Q: What does HSE06 + SOC give for orthorhombic CuSnIrS4 (space group Imma, No. 74)?
A: The undoped conductivity over relaxation time (a, 900 K) is 0.00051 ×10¹⁸ per Ω m s, the undoped conductivity over relaxation time (b, 900 K) is 0.00070 ×10¹⁸ per Ω m s and the undoped conductivity over relaxation time (c, 900 K) is 0.00052 ×10¹⁸ per Ω m s.

Task: estimate the r2SCAN result for AcRuSiH (space group P4/nmm).
Answer: colour CIELAB (L*) 71, colour CIELAB (a*) -7, colour CIELAB (b*) 8 and colour CIELAB (C*) 11

Task: estimate the r²SCAN+U result for tetragonal SrMg30CrO32 (space group P4/mmm, No. 123).
Answer: magnetisation 0.076 T

Task: estimate the r²SCAN + SOC result for electron carriers in monoclinic Tl2Te3 (space group C2/c, No. 15) (remark: The undoped crystal's own electrons and holes change the coefficient by 10 μV/K or more up to 10¹⁸ per cm³ at 600 K and up to 10¹⁹ at 900 K, and the second set's often at heavier doping and lower temperature too. Those values hang on the gap, and on giving electrons and holes the same relaxation time. r2SCAN usually makes a gap too narrow. HSE06 gives these bands a gap of 0.68 eV).
Answer: Seebeck coefficient at 900 K (doping 1e+18 per cm³) -239 μV/K, Seebeck coefficient at 900 K (doping 1e+19 per cm³) -340 μV/K, Seebeck coefficient at 900 K (doping 1e+20 per cm³) -227 μV/K and Seebeck coefficient at 900 K (doping 1e+21 per cm³) -80 μV/K

Q: What does r²SCAN with HSE06 band edges give for a Dy dopant on an Ag site in AgSnO(AsO4) (space group C2/c) (assuming phase equilibrium with the bulk decomposition products) (remark: further charges may be stable)?
A: The formation energy with Fermi level at valence band top (charge +2) is -1.03 eV, the formation energy with Fermi level at valence band top (charge +1) is 1.09 eV and the formation energy with Fermi level at valence band top (charge 0) is 3.35 eV.

Task: estimate the r²SCAN+rVV10 with HSE06 band edges result for Cl on O's site in Bi3B5O12 (space group Pnma) (site 4c at 0.34 0.25 0.15).
Answer: zero phonon line (hole capture at charge 0) 3.51 eV, relaxation energy (hole capture at charge 0) 1.36 eV, mean phonon energy (hole capture at charge 0) 52 meV, classical barrier to nonradiative capture (hole capture at charge 0) 0.85 eV, emission peak if radiative (hole capture at charge 0) 2.15 eV and emission width at 300 K (hole capture at charge 0) 0.72 eV

Task: estimate the r²SCAN+rVV10 shifted to the HSE06 gap result for tetragonal Ba2IClF2 (space group P4mm, No. 99).
Answer: refractive index at long wavelengths 1.79, electronic permittivity 3.20, refractive index at 589 nm 1.82, birefringence at long wavelengths 0.021, birefringence at 589 nm 0.023 and Abbe number 39

Task: estimate the PBEsol result for rhombohedral SrNiAuZn (space group R3m, No. 160).
Answer: volume 21.0 Å³ per atom

Task: estimate the r²SCAN+rVV10 result for rhombohedral Eu2SI2 (space group R-3m, No. 166).
Answer: nearest neighbours (Eu–S) 2.98 Å and nearest neighbours (Eu–I) 3.19 Å

Task: estimate the r2SCAN result for BaGa2Sn4 (space group Cmmm).
Answer: energy of formation -0.19 eV per atom

Task: estimate the HSE06 result for monoclinic PON (space group Cc, No. 9).
Answer: calculated least direct gap 7.30 eV

Task: estimate the r²SCAN+U result for monoclinic ScGa2MoO6 (space group C2/c, No. 15).
Answer: mean Bader charge (Sc) 2.11 e, mean Bader charge (Ga) 1.94 e, mean Bader charge (Mo) 2.00 e and mean Bader charge (O) -1.33 e

Q: What does r2SCAN give for hexagonal Zn4InGaO7 (space group P63/mmc, No. 194) (at 600 K)?
A: The frequency below which heat is carried (50%) is 83 cm-1 and the frequency below which heat is carried (90%) is 177 cm-1.

Q: What does PBEsol+DMFT at 600 K with a fixed double counting, paramagnetic give for rhombohedral CrTiN2 (space group R-3m, No. 166)?
A: The paramagnet's gap by DMFT is 0.0 eV, the largest instantaneous local moment along one axis by DMFT is 2.55 μB and the paramagnet's largest lasting local moment along one axis by DMFT is 2.04 μB.

Task: estimate the HSE06 result for Pd3In (space group Pm-3m) (+1% uniaxial strain along [001]) (remark: without LO-TO splitting).
Answer: top optical phonon 194 cm⁻¹

Q: What does r2SCAN give for orthorhombic PrPS (space group Pnma, No. 62)?
A: The rms displacement at 298 K (S, a) is 0.079 Å, the rms displacement at 298 K (S, b) is 0.075 Å and the rms displacement at 298 K (S, c) is 0.085 Å.

Q: What does r²SCAN+D3(BJ)-ATM give for monoclinic HfSn4S9Se (space group Cm, No. 8) (remark: doubtful)?
A: The mean electron mass is 0.86 electron masses.

Task: estimate the r2SCAN result for CaMg5S6 (space group C2/m).
Answer: rms displacement at 298 K (Ca, a) 0.084 Å, rms displacement at 298 K (Ca, b) 0.084 Å, rms displacement at 298 K (Ca, c) 0.084 Å, rms displacement at 298 K (Mg, a) 0.098 Å, rms displacement at 298 K (Mg, b) 0.098 Å and rms displacement at 298 K (Mg, c) 0.098 Å

Task: estimate the r2SCAN result for K2NiF4-type Ba2ZrO4.
Answer: energy above hull 0.0 meV/atom, cohesive energy 6.40 eV/atom and density 6.02 g/cm³

Task: estimate the MACE-MPA-0 (machine-learned potential) result for monoclinic ordered Mg0.5Cd0.25Zn0.25Se (space group Cm, No. 8) (-1.6% biaxial strain in the (001) plane).
Answer: energy relative to the unstrained cell 2.945 meV/atom and mean in-plane stress, positive in tension -1.101 GPa

Task: estimate the rMS-RPBEl result for tetragonal BaCaGa (space group I4mm, No. 107).
Answer: energy of formation -0.25 eV per atom

Q: What does r²SCAN+U shifted to the HSE06 gap give for orthorhombic Mn2OF3 (space group Cmcm, No. 63)?
A: The calculated onset above band gap is 0.18 eV, the onset of direct absorption at 10 per μm is 2.00 eV, the direct absorption at 589 nm is 34 per μm and the efficiency of an ideal solar cell 0.5 μm thick by direct absorption is 25.2 %.

Q: What does r2SCAN give for tetragonal Ba2MnTaO6 (space group P42/mmc, No. 131)?
A: The largest atomic moment is 3.44 μB, the magnetisation is 0.35 T, the size of the spin polarisation at Fermi level is 100 % and the lead of parallel spins over the best other order is 28 meV per magnetic atom.

Task: estimate the r²SCAN+rVV10 result for Ra4PbSe5 (space group I4).
Answer: energy above hull 17 meV/atom, cohesive energy 4.25 eV/atom, density 6.65 g/cm³ and formation energy with spin-orbit coupling -1.898 eV/atom